Computed values

Crystal	Symmetry	Theory	Result
cobalt(II) telluride (CoTe)	No. 87	r²SCAN	volume of the conventional unit cell (16 atoms) 306.8 Å³
Al4N2PSb	Pm	LDA	unit cell volume 125.8 Å³; number of formula units Z 1; volume per atom 15.73 Å³
Ta₂WTiC₄	No. 38	PBEsol	conventional cell volume (Z = 2) 174.4 Å³; volume per atom 10.90 Å³
LiMg14Ti	Amm2	PBEsol	unit cell volume (Z = 2) 695.8 Å³; volume per atom 21.74 Å³